First-principles data

Crystal  Symmetry  Theory  Remark  Result
GdAuSn  P6_3mc  GGA-PBE  -  total moment μ_tot 0.00 μB per formula unit
YCr3Co4O12  Im-3  PBE+U  another spin order may be lower  magnetic moment 9.0 μB per formula unit
Zn3Te2Br2  Cm  r2SCAN+rVV10  -  magnetic moment 0.00 μB/formula unit
L12 CrNi3  -  WC  -  net moment 2.20 μB/formula unit
V12Fe5B2  P4/mbm  r²SCAN  the magnetic order is undecided  magnetic moment 5.66 μB per formula unit
ThTeI2  C2/m  r2SCAN+D4  -  total spin moment per formula unit 0.00 μB
Ti2CrIr2CuGa2  P-4m2  r²SCAN  another spin order may be lower  net magnetic moment 1.80 μB/formula unit
Cs2InCrI6  Fm-3m  HISS  not the ground state  net magnetic moment 3.0 μB/formula unit